Simulation summary

formula  space group  functional  result
Ti2Pd9Sn  P4/mmm, No. 123  r²SCAN  E above hull 0.0 meV/atom; cohesive energy (E_coh) 4.74 eV/atom; Fermi-level density of states 0.14 per eV per atom; unrenormalised electronic heat capacity coefficient 3.8 mJ/(mol K²); crystal density 10.69 g cm⁻³; spin-orbit-corrected formation energy per atom -0.605 eV/atom
MoMnAs  F-43m, No. 216  r²SCAN  E above hull 221 meV/atom; cohesive energy (E_coh) 4.01 eV/atom; Fermi-level density of states 0.13 per eV per atom; unrenormalised electronic heat capacity coefficient 0.93 mJ/(mol K²); crystal density 8.50 g cm⁻³
La2VPt3Ge4  P-4m2, No. 115  r²SCAN  E above hull 12 meV/atom; cohesive energy (E_coh) 5.47 eV/atom; Fermi-level density of states 0.27 per eV per atom; unrenormalised electronic heat capacity coefficient 6.5 mJ/(mol K²); crystal density 10.23 g cm⁻³; spin-orbit-corrected formation energy per atom -0.948 eV/atom
TaMn4Rh  F-43m, No. 216  r²SCAN  E above hull 208 meV/atom; cohesive energy (E_coh) 4.44 eV/atom; Fermi-level density of states 0.56 per eV per atom; unrenormalised electronic heat capacity coefficient 7.92 mJ/(mol K²); crystal density 10.11 g cm⁻³; spin-orbit-corrected formation energy per atom -0.058 eV/atom